Calculations on Dy3CuSnS7 (space group P63) with r2SCAN yield a Cu-site Vzz of 9.70 ×10²¹ V/m², a ηQ(Cu) of 0.00, an abs(CQ) for Cu of 51.6 MHz, a highest nuclear quadrupole resonance frequency of copper of 25.8 MHz, a Sn-site Vzz of -3.28 ×10²¹ V/m² and a ηQ(Sn) of 0.00.